Calculated properties

At the HSE06 level, OSc₃Zn (space group Pm3̄m, No. 221) shows a unit cell volume (Z = 1) of 82.53 Å³.

According to PET-MAD-S 1.6 (machine-learned potential), ferroelectric LiTaO3 (space group R3c) has a unit cell volume (hexagonal axes, 30 atoms) of 314.2 Å³.

According to AM05, A15 V3Si (space group Pm-3n) has a unit cell volume of 100.7 Å³ and a number of atoms in the cell of 8.

According to r2SCAN, scandium tungstate (Sc₂W₃O₁₂) (space group Ia3̄d, No. 230) has a unit cell volume of 2290 Å³ and a number of formula units Z of 8.

At the PBEsol level, AuCdLaSb₂ (space group P3m1, No. 156) shows a unit cell volume of 144.0 Å³, a number of atoms in the cell of 5 and a volume per atom of 28.81 Å³.

According to PBEsol, GaTa (space group Cmcm, No. 63) has a unit cell volume of 127.7 Å³ and a number of atoms in the cell of 8.

According to SG4, ordered Mg₀.₅Zn₀.₅Te (space group I4̄2d, No. 122) has a unit cell volume of 487.8 Å³, a number of atoms in the cell of 16 and a volume per atom of 30.49 Å³.

According to r2SCAN, BaSrCu2 (space group P63mc) has a unit cell volume of 267.1 Å³ and a number of atoms in the cell of 8.